Simulation summary

tetragonal ordered Cu2Cd0.5Zn0.5SnS4 (P-42m, tetragonal); r2SCAN + SOC (remark: The undoped crystal's own electrons and holes change the coefficient by 10 μV/K or more up to 10¹⁹ per cm³ at 600 K and up to 10²⁰ at 900 K, and the second set's often at heavier doping and lower temperature too. Those values, of which some even have their sign reversed, hang on the gap, and on giving electrons and holes the same relaxation time. r2SCAN usually makes a gap too narrow. HSE06 gives these bands a gap of 1.13 eV); conductivity-to-relaxation-time ratio (undoped, a direction, 300 K) 0.0050 ×10¹⁸ per Ω m s; conductivity-to-relaxation-time ratio (undoped, a direction, 600 K) 0.25 ×10¹⁸ per Ω m s; conductivity-to-relaxation-time ratio (undoped, a direction, 900 K) 1.1 ×10¹⁸ per Ω m s; intrinsic electrical conductivity in the c direction divided by the relaxation time at 300 K 0.0054 ×10¹⁸ per Ω m s; intrinsic electrical conductivity in the c direction divided by the relaxation time at 600 K 0.27 ×10¹⁸ per Ω m s; intrinsic electrical conductivity in the c direction divided by the relaxation time at 900 K 1.1 ×10¹⁸ per Ω m s
TiAl3-type Ga3Nb; r2SCAN + SOC (remark: The undoped crystal's own electrons and holes change the coefficient by 10 μV/K or more up to 10²¹ per cm³ at 300 K, up to 10²¹ at 600 K and up to 10²¹ at 900 K, and the second set's often at heavier doping and lower temperature too. Those values, of which some even have their sign reversed, hang on the overlap, and on giving electrons and holes the same relaxation time. HSE06 gives these bands no gap); intrinsic σ/τ at 300 K 82 ×10¹⁸ per Ω m s; intrinsic σ/τ at 600 K 85 ×10¹⁸ per Ω m s; intrinsic σ/τ at 900 K 90 ×10¹⁸ per Ω m s
MgMoN2 (P63/mmc); HSE06 + SOC; intrinsic σ/τ at 900 K 0.0053 ×10¹⁸ per Ω m s
tetragonal In2SiTe (I-42d, tetragonal); HSE06 + SOC; intrinsic σ/τ at 600 K 0.00017 ×10¹⁸ per Ω m s; intrinsic σ/τ at 900 K 0.0083 ×10¹⁸ per Ω m s